formula, symmetry, method, cell volume V (Z = 2) [Å³]
hexagonal C₄VW₃, No. 194, r2SCAN, 160.3